Simulation summary

## MnFeCo2Ni8 intermetallic (space group #42)
PBEsol results
volume of the conventional unit cell (48 atoms): 507.6 Å³

## ScHfTaO6 (space group P-31c)
PBEsol results
volume of the conventional unit cell (18 atoms): 215.1 Å³

## In2Al3Sb4As (space group #160)
PBEsol results
volume of the conventional unit cell (hexagonal axes): 899.9 Å³
number of atoms in the cell: 30

## La4Y2O9 (space group P3m1)
r2SCAN results
volume of the conventional unit cell (15 atoms): 232.3 Å³
volume per atom: 15.49 Å³

## ThOs2Si2 (thorium osmium silicide) (space group #139)
r2SCAN results
volume of the conventional unit cell: 174.2 Å³
number of atoms in the cell: 10
volume per atom: 17.42 Å³

## stannite Cu2ZnSiTe4 (space group I-42m)
HSE06 results
volume of the conventional unit cell (16 atoms): 430.1 Å³

## Sc3Zr2Co2 intermetallic (space group #12)
PBEsol results
volume of the conventional unit cell: 262.3 Å³
number of formula units Z: 2

## HgBe4Te5 (mercury beryllium telluride) (space group #21)
r2SCAN+rVV10 results
volume of the conventional unit cell: 984.4 Å³
number of formula units Z: 4

## Nb4B2GeSe (space group #187)
MACE-MPA-0 (machine-learned potential) results
volume of the conventional unit cell (Z = 1): 119.0 Å³

## HfNb2Zr3Zn6 intermetallic (space group #35)
SevenNet-0 (machine-learned potential) results
volume of the conventional unit cell: 435.2 Å³
number of formula units Z: 2
volume per atom: 18.13 Å³

## Pd6IrPt intermetallic (space group #123)
SevenNet-l3i5 (machine-learned potential) results
volume of the conventional unit cell (8 atoms): 122.4 Å³

## zavaritskite (bismuth oxyfluoride)
PET-OMat-S (machine-learned potential) results
volume of the conventional unit cell: 93.59 Å³
number of formula units Z: 2